Calculated properties

## ε-cobalt metal in P4132, -4.5% isotropic strain within the (110) plane
PBEsol results
calculated band gap: 0.0 eV
experimental value: unstrained Co (phase not stated): band gap 0 eV (a metal, no gap)

## Ti2V3B6 in Cmmm
r2SCAN results
orbital-resolved DOS at E_F for Ti 3d (eV⁻¹ per Ti atom): 0.37
orbital-resolved DOS at E_F for V 3d (eV⁻¹ per V atom): 0.56
orbital-resolved DOS at E_F for B 2p (eV⁻¹ per B atom): 0.034

## InAl3As3P in Amm2
HSE06 results
unit cell dimension a: 4.048 angstrom
b lattice parameter: 8.102 angstrom
unit-cell edge length c: 11.46 angstrom
theoretical density: 3.991 g/cm3
average nearest-neighbour interatomic distance: 2.458 angstrom
shortest In–neighbor distance in the first coordination shell: 2.565 angstrom

## AgCu2F4 in C2/c
r2SCAN results
elastic constant C44: 13.4 GPa
elastic constant C55: 10.2 GPa
elastic constant C15: 14.2 GPa
elastic constant C25: 13.9 GPa
elastic constant C35: 3.3 GPa

## KCrP2Se2S5 in C2
HSE06 results
calculated minimum direct band gap: 2.76 eV

## CaGa2GeO6 in R-3
r2SCAN results
conduction-band effective mass: 0.36 mₑ

## ScHf2Mn9 in P1
r2SCAN results
volume dependence of the magnetic moment, ∂ln m/∂ln V: 1.17
bulk modulus of elasticity: 69.5 GPa

## YCr(BO3)2 in R-3
HSE06 results
birefringence at 193 nm from the HSE06 band structure: 0.169
index of refraction at λ = 193 nm (HSE06): 2.24

## MgMnS2 in R3m
r2SCAN results
ΔE_f: -1.4 eV atom⁻¹

## tungsten(IV) sulfide in P-6m2, under 3 GPa pressure
LDA results
calculated minimum vertical band gap: 1.958 eV
experimental value: WS2 (phase not stated) at ambient pressure: smallest direct gap 2.06 eV (77 K, A exciton transition energy, exciton binding not added)

## Rh2O3(II)-type aluminum(III) oxide, vanadium atom occupying an aluminum lattice site, 12.5% V substitution
HSE06 results
calculated maximum bandgap in the neighbourhood of the Fermi energy: 3.333 eV
calculated energy of the lowest unoccupied state relative to the highest occupied state: 3.333 eV
total magnetic moment per cell: 2 μB
experimental value: undoped Al2O3 (phase not stated): band gap 8.8 eV (approximate)

## YAl7N8 in Cm, Al vacancy, site 4b at 0.35 0.25 0.18
r2SCAN with HSE06 band edges results
remark: further charges may be stable
transition level ε(0/+1) measured from the VBM: 1.46 eV
transition level ε(0/+1) measured down from the CBM: 3.07 eV
transition level ε(-1/0) measured from the VBM: 1.54 eV
transition level ε(-1/0) measured down from the CBM: 2.99 eV
transition level ε(-2/-1) measured from the VBM: 2.29 eV
transition level ε(-2/-1) measured down from the CBM: 2.24 eV